At the r²SCAN level, YFe4Ge2 (P4_2/mnm) shows a rigidity modulus of 32 GPa and an E of 89 GPa.